First-principles data

| compound | space group | functional | result | experiment |
|---|---|---|---|---|
| Sr₂CuTeO₆ (strontium copper tellurate) | I4/m, no. 87 | r2SCAN meta-GGA | isochoric heat capacity C_V at T = 50 K 38 J/(mol K); isochoric heat capacity C_V at T = 100 K 96 J/(mol K); isochoric heat capacity C_V at T = 200 K 166 J/(mol K); isochoric heat capacity C_V at T = 298 K 200 J/(mol K); isochoric heat capacity C_V at T = 600 K 234 J/(mol K); isochoric heat capacity C_V at T = 1000 K 244 J/(mol K) | - |
| Zn₂(SO₃)(SO₄) | P-1, no. 2 | r2SCAN meta-GGA | isochoric heat capacity C_V at T = 50 K 38 J/(mol K); isochoric heat capacity C_V at T = 100 K 90 J/(mol K); isochoric heat capacity C_V at T = 200 K 151 J/(mol K); isochoric heat capacity C_V at T = 298 K 188 J/(mol K); isochoric heat capacity C_V at T = 600 K 241 J/(mol K); isochoric heat capacity C_V at T = 1000 K 261 J/(mol K) | - |
| EuBe₂P₂ | P-3m1, no. 164 | r2SCAN meta-GGA | formation energy relative to the convex hull 0.0 meV/atom; cohesive energy (E_coh) 4.16 eV per atom; total density of states (TDOS) at E_F 0.21 per eV per atom; bare electronic specific heat coefficient γ 2.50 mJ/(mol K²); calculated density 4.63 g/cm^3 | - |
| Sc₆Se₅ | C2/m, no. 12 | r²SCAN+rVV10, harmonic, at constant volume | harmonic phonon specific heat C_ph at 298 K using the r2SCAN functional 257 J/(mol K) | - |
| SrLaRhO4 | I4mm | r2SCAN meta-GGA | formation energy relative to the convex hull 30 meV/atom; cohesive energy (E_coh) 5.76 eV per atom; total density of states (TDOS) at E_F 0.04 per eV per atom; bare electronic specific heat coefficient γ 0.70 mJ/(mol K²); calculated density 6.72 g/cm^3 | - |
| CHN₅O₃ | Cc, no. 9 | r²SCAN+rVV10 | phonon entropy at 50 K 16 J/(mol K); phonon entropy at 100 K 44 J/(mol K); phonon entropy at 200 K 94 J/(mol K); phonon entropy at 298 K 135 J/(mol K); phonon entropy at 600 K 239 J/(mol K); phonon entropy at 1000 K 340 J/(mol K) | - |
| Ni₂AuZn | P4/mmm, no. 123 | PBEsol+DMFT | electronic heat capacity coefficient 23.680 mJ/(mol K²) | - |
| PuNi5 | P6/mmm | r2SCAN meta-GGA | formation energy relative to the convex hull 0.0 meV/atom; cohesive energy (E_coh) 4.64 eV per atom; total density of states (TDOS) at E_F 0.92 per eV per atom; bare electronic specific heat coefficient γ 12.96 mJ/(mol K²); calculated density 11.16 g/cm^3; DFT+SOC formation energy -0.234 eV per atom | density = 10.8 g/cm³ (CaZn5 type, X-ray) |